Calculated properties

| Crystal | Space group | Method | Result |
|---|---|---|---|
| Sr2CrNbO6 (strontium chromium niobium oxide) | C2/m | r2SCAN+U | net magnetization 0.0 μB/atom |
| Cs2Li4BiAs (cesium lithium bismuth arsenide) | Pmm2 | r2SCAN+rVV10 | shortest Li–Li bond length 2.55 Å; first-neighbor distance r(Li–As) 2.59 Å; first-neighbor distance r(Li–Bi) 2.81 Å; first-neighbor distance r(Cs–Li) 3.56 Å |